r2SCAN+rVV10 predicts that monoclinic C40H16Br2N8O2 [C2] has an electron band mass of 3.60 m_0.
r²SCAN predicts that K4Pt2Te3Se [Cm] (+1.6% biaxial strain in the (100) plane, other dimensions held) (remark: doubtful) has an electron band mass of 0.42 m_0.
r²SCAN gives cubic In2Si2O7 [Fd-3m] (pressure: 10 GPa) an electron band mass of 0.32 m_0.
r2SCAN+rVV10 predicts that tetragonal K2GaAlSe4 [I-4] has an electron band mass of 0.31 m_0.
r²SCAN gives tetragonal Sr4Sn3O10 [I4/mmm] an electron band mass of 0.32 m_0.
r2SCAN+rVV10 predicts that tetragonal K2ReOBr5 [I4mm] has an electron band mass of 2.70 m_0.
optB88-vdW gives orthorhombic K2Li4BiAs [Pmm2] an electron band mass of 0.14 m_0.
HSE predicts that monoclinic In3Al3As5Sb [Cm] has an electron band mass of 0.08 m_0.
r²SCAN gives rhombohedral Ba3LaZnWReO12 [R3m] an electron band mass of 2.40 m_0.
SCAN predicts that monoclinic YCuSe2 [C2/m] (remark: doubtful) has an electron band mass of 0.90 m_0.
optB86b-vdW predicts that rhombohedral Sr2LaTaSe6 [R-3] (remark: doubtful) has an electron band mass of 0.42 m_0.
r²SCAN predicts that orthorhombic LiAlSe2 [Pna21] has an electron band mass of 0.31 m_0.
r²SCAN predicts that orthorhombic KPbRhO4 [Imma] has an electron band mass of 0.64 m_0.
SCAN+rVV10 gives monoclinic BClBrI [P21/m] an electron band mass of 1.97 m_0.
r2SCAN+D4+SOC gives GaSb4As5 [Cm] (remark: doubtful) an electron band mass of 0.59 m_0.
r2SCAN+U+rVV10 predicts that Cu2MnI4 [P-42m] has an electron band mass of 0.68 m_0.
r2SCAN+U predicts that Tutton salt Tl2Ni(SeO4)2·6H2O has an electron band mass of 1.10 m_0.
HSE06+D3 gives monoclinic C14H4Se12 [P21] (using the C14H4S12 cell parameters) an electron band mass of 2.77 m_0.
TASK predicts that cubic Ba2TiPtO6 [Fm-3m] (remark: doubtful) has an electron band mass of 0.34 m_0.
AM05 predicts that K2CdSnBr6 [R3] has an electron band mass of 0.39 m_0.
r2SCAN+rVV10 predicts that orthorhombic Cs2AgMnS4 [Fddd] has an electron band mass of 2.10 m_0.
r²SCAN gives Ba5Nb4O15 [P-3m1] an electron band mass of 1.60 m_0.
r²SCAN predicts that Be3N2 [P63/mmc] (+3% biaxial strain in the (0001) plane) has an electron band mass of 0.35 m_0.
r2SCAN+D3(BJ) gives orthorhombic CH4N2Se [Pmc21] (+3.6% shear, axes [100] and [001]) an electron band mass of 2.12 m_0.
r²SCAN gives Ba2SH2 [I4/mmm] an electron band mass of 0.54 m_0.
PBEsol+D3(BJ) gives CH3Cl3Sn [Pnma] (+3.6% shear strain between [001] and [010]) an electron band mass of 0.79 m_0.
r2SCAN+rVV10 gives RbTl2HoBr6 [R3] an electron band mass of 1.30 m_0.
r²SCAN predicts that GaAl5P3As3 [P3m1] has an electron band mass of 0.35 m_0.
r²SCAN predicts that CaZn2O3 [Immm] has an electron band mass of 0.31 m_0.
r²SCAN gives trigonal Dy2TmN3 [P-3m1] an electron band mass of 0.19 m_0.
r2SCAN+rVV10 predicts that monoclinic Ba2Sr3As4 [P21/c] has an electron band mass of 0.99 m_0.
EV93 predicts that CaCdSe2 [R-3m] has an electron band mass of 0.18 m_0.